DFT results

Compound & Space group & Functional & Remark & Result \\
\hline
tetragonal AlZn$_{2}$AgTe$_{4}$ & I$\bar{4}$2m & r2SCAN+rVV10 and r2SCAN & signs depend on the cell's orientation & piezoelectric coefficient d$_{14}$ -0.5 pC/N; piezoelectric coefficient d$_{36}$ 1.5 pC/N \\
Ti$_{3}$AlC$_{2}$ contact on CdTe(001) & - & r²SCAN & - & interface energy per unit area -1.00 J m⁻² \\